Calculated properties

Calculations on tetragonal LiFeI4 (P-42c) with r2SCAN+U+rVV10 yield an electric field gradient V_zz at Li of 0.00 ×10²¹ V/m², an electric field gradient V_zz at Fe of 0.83 ×10²¹ V/m², a quadrupole asymmetry parameter for iron of 0.94, an electric field gradient V_zz at I of 31.9 ×10²¹ V/m², a quadrupole asymmetry parameter for iodine of 0.24 and a magnitude of the I quadrupole coupling constant of 530 MHz. Calculations on monoclinic Fe6Ga (C2/m) with r²SCAN yield a largest local moment of 2.71 Bohr magnetons, a saturation magnetization of 2.13 T, an absolute spin polarisation at the Fermi level of 32 % and an energy of the lowest non-ferromagnetic order relative to the ferromagnetic state of 107.8 meV per magnetic atom.